When Lu3MgAu2In3 in P-62m is calculated with r2SCAN, the total magnetic moment is 0.00 μB per formula unit.

When Lu3Ga2Al3O12 in Ia-3d is calculated with r2SCANh, the total magnetization per formula unit is 0.00 Bohr magnetons.